| crystal | space group | theory | remark | result |
|---|---|---|---|---|
| BiPb2ScS6 | Fm-3m, cubic | PET-OMAD-S (machine-learned potential) | - | cell volume (40 atoms) 995.2 Å³ |
| FeMnOF3 | P-421m, tetragonal | r2SCAN+U | - | cell volume (Z = 4) 285.8 Å³ |
| RuGaO4 | I41md, tetragonal | r2SCANh | - | cell volume 245.3 Å³; number of formula units Z 4 |
| YSc2InN4 | I4/mmm | LDA | - | cell volume 193.8 Å³; number of atoms in the cell 16 |
| pyrite-type RuS2 | Pa-3 | HSE06 | - | cell volume (Z = 4) 175.1 Å³; volume per atom 14.59 Å³ |
| Mg2Gd2O5 | P-3m1, trigonal | r2SCAN | - | cell volume (72 atoms) 933.8 Å³ |
| Zr2YKO6 | Amm2, orthorhombic | PBE | - | cell volume 288.4 Å³; number of formula units Z 2; volume per atom 14.42 Å³ |
| Hg4Nb2Ta8C5 | R-3m, rhombohedral | r2SCAN | - | cell volume (hexagonal axes) 904.6 Å³; number of atoms in the cell 57; volume per atom 15.87 Å³ |
| TiP | P63/mmc, hexagonal | PBEsol | - | cell volume 122.6 Å³; number of formula units Z 4; volume per atom 15.32 Å³ |
| GeSbSe3 | R-3, rhombohedral | PET-OMat-S+D3(BJ) (machine-learned potential) | - | cell volume (hexagonal axes) 779.2 Å³; number of formula units Z 6; volume per atom 25.97 Å³ |
| GaSe2 | P1, triclinic | PBEsol | doubtful: this method may have relaxed the cell to another structure than the given one | cell volume (Z = 2) 143.7 Å³; volume per atom 23.95 Å³ |
| TiMo3 | Immm | HSE06 | - | cell volume 123.3 Å³; number of atoms in the cell 8 |
| NaAl(CO3)(OH)2 | Imma, orthorhombic | r2SCAN | - | cell volume 389.6 Å³; number of formula units Z 4 |
| Fe2CdI8 | C2/m, monoclinic | r2SCAN+U+rVV10 | - | cell volume 856.5 Å³; number of formula units Z 2 |
| Ti2GeO6 | C2 | MACE-MPA-0 (machine-learned potential) | - | cell volume 327.2 Å³; number of formula units Z 2 |
| Li4PtRuO6 | C2 | r2SCAN | - | cell volume 219.1 Å³; number of atoms in the cell 24 |
| AlIn2As3 | I-4m2, tetragonal | r2SCAN | - | cell volume 317.5 Å³; number of atoms in the cell 12 |
| Sn2Mn | Fddd, orthorhombic | MACE-MPA-0 (machine-learned potential) | not the ground state | cell volume 975.8 Å³; number of formula units Z 16 |
| GaAl4Pt | P4/mmm, tetragonal | HSE12s | - | cell volume (6 atoms) 106.2 Å³; volume per atom 17.70 Å³ |
| RhRuZrMg | F-43m, cubic | PET-MAD-S 1.6 (machine-learned potential) | - | cell volume (16 atoms) 255.9 Å³; volume per atom 15.99 Å³ |
| WNaO3 | Pm-3m, cubic | CHGNet 0.3.0 (machine-learned potential) | - | cell volume 62.74 Å³; number of atoms in the cell 5 |
| cubic Laves phase Co2Lu | - | r2SCAN | - | cell volume 350.9 Å³; number of atoms in the cell 24 |
| LaIrO3 | Pnma | r2SCAN | - | cell volume (20 atoms) 254.6 Å³; volume per atom 12.73 Å³ |
| SnNbPb2Se6 | P4/mmm, tetragonal | PBE | - | cell volume 288.4 Å³; number of atoms in the cell 10 |
| Co5CuAg6 | Cmmm | SevenNet-0 (machine-learned potential) | - | cell volume (24 atoms) 353.8 Å³ |
| zincblende SnGe | - | PW91 | - | cell volume 241.2 Å³; number of formula units Z 4 |
| MoTiC2 | R-3m, rhombohedral | PBEsol | - | cell volume (hexagonal axes, 12 atoms) 119.4 Å³ |
| SnGeTa2O6 | C2, monoclinic | mBEEF | - | cell volume 325.5 Å³; number of formula units Z 2 |
| InGa2ScN4 | Pmm2, orthorhombic | HSE06 | - | cell volume 104.8 Å³; number of formula units Z 1 |
| In8Pt3La3 | C2/m, monoclinic | r2SCAN | - | cell volume (Z = 2) 666.4 Å³ |
| WSrBa2O6 | R-3, rhombohedral | r2SCAN | - | cell volume (hexagonal axes, Z = 3) 475.5 Å³; volume per atom 15.85 Å³ |
| MgZrSi | P-6m2, hexagonal | PET-OMAD-S (machine-learned potential) | doubtful: it relaxed to a cell whose proportions differ from the given one's by over 8% | cell volume 53.60 Å³; number of atoms in the cell 3 |